DFT results

With r²SCAN, we obtain for tetragonal Cu3SnS4 a total magnetic moment of 0.00 μB per formula unit.
Calculations on orthorhombic ScPdH3 in Cmcm, No. 63 with r²SCAN yield a total magnetic moment of 0.00 μB per formula unit.
With r²SCAN, we obtain for Ga2GeO5 in P6/m a total magnetic moment of 0.00 μB per formula unit.
Calculations on MnSe2O6 in P21/c with LAK yield a total magnetic moment of 3.00 μB per formula unit.
With r2SCAN+rVV10, we obtain for orthorhombic Ag3PTe4 in Pmn2_1, No. 31 a total magnetic moment of 0.00 μB per formula unit.
Calculations on trigonal LiCu2P in P-3m1, No. 164 with r²SCAN yield a total magnetic moment of 0.00 μB per formula unit.
With PW91, we obtain for cubic Fe3Ge in Pm-3m, No. 221 a total magnetic moment of 6.38 μB per formula unit.
Calculations on C14H30CoN2O16 in P-1 with r2SCAN+U+rVV10 yield a total magnetic moment of 3.00 μB per formula unit.
Calculations on monoclinic Mg2Si2AsP3 in C2, No. 5 with r²SCAN yield a total magnetic moment of 0.00 μB per formula unit.
With r²SCAN, we obtain for orthorhombic Ca3Ag4Si3 in Amm2, No. 38 a total magnetic moment of 0.00 μB per formula unit.
Calculations on orthorhombic MoInO4 in Cmmm, No. 65 with LDA yield a total magnetic moment of 0.96 μB per formula unit.
Calculations on NaRuF6 in F-43m with r²SCAN yield a total magnetic moment of 0.00 μB per formula unit.
With r²SCAN, we obtain for Zr6TiIn in P4/mmm a total magnetic moment of 0.00 μB per formula unit.
Calculations on monoclinic Co8Pd3 in C2/m, No. 12 with r²SCAN (remark: another spin order may be lower) yield a total magnetic moment of 15.96 μB per formula unit.
With r²SCAN, we obtain for orthorhombic Gd2SnS5 in Pbam, No. 55 a total magnetic moment of 0.00 μB per formula unit.
With PBEsol+SOC, we obtain for tetragonal MnPd6In in P4/mmm, No. 123 a total magnetic moment of 4.08 μB per formula unit.